Computed values

Cr3MnPt12 (P4/mmm); r²SCAN; shear elastic modulus 92.7 GPa; Young's modulus E 246 GPa; Poisson ratio (ν) 0.32; volumetric mass density 17.8 g/cm^3; hydrostatic bulk modulus 234 GPa; elastic anisotropy (universal index) 0.30
Pd5Au (C2/m); r²SCAN; shear elastic modulus 48.6 GPa; Young's modulus E 134 GPa; Poisson ratio (ν) 0.37; volumetric mass density 13.1 g/cm^3; hydrostatic bulk modulus 178 GPa; elastic anisotropy (universal index) 1.0